We ran r2SCAN meta-GGA on PtRuScZr (#216) (-1% (001) biaxial strain) and found that its softest optical mode frequency at q = 0 (negative if unstable) is 106.3 cm⁻¹.
We ran r2SCAN meta-GGA on BaZn2GaAl (I4mm) and found that its λ_dip (reflectance) is 720 nm and its reflectance at the dip is 46 %.
We ran r2SCAN meta-GGA on Mo3Re2W3Zr4 (#187) and found that its compression modulus is 222 GPa.
When BiMo2S2 (#11) is calculated with r2SCAN meta-GGA, the intraband plasma frequency is 2.66 eV, the RMS Fermi velocity is 3.68 ×10⁵ m/s, the ρλ is 28.3 ×10⁻¹⁶ Ω m², the minimum plasma frequency is 1.24 eV, the maximum Drude plasma frequency is 4.05 eV and the product of resistivity and electron mean free path along the most favourable axis is 13.3 ×10⁻¹⁶ Ω m².
Measurements on BaO4S (Pnma) find a cohesive energy of 2929 kJ/mol (298 K, enthalpy of atomisation at 298.15 K) and a density of 4.5 g/cm³ (barite, pure). When barite (BaO4S) is calculated with r2SCAN meta-GGA, the E_hull is 0.0 meV/atom, the cohesive energy Ec is 5.18 eV per atom and the density is 4.45 g cm⁻³.
We ran r2SCAN+rVV10 on Tl3NpBr7 (Cm) and found that its net magnetization is 0.27 μ_B/atom.
When Ca2PtO4 (Cmmm) is calculated with r2SCAN + SOC, the ni(900 K) is 1.5e+16 cm^-3.
When β-AlGa0.75In0.25O3/β-AlGaO3 on a (−201) β-Al0.25Ga1.75O3 substrate is calculated with a dielectric-dependent hybrid + SOC (remark: this method failed a lab check: barrier for holes), the Ev(β-AlGa0.75In0.25O3) - Ev(β-AlGaO3) is 0.186 eV.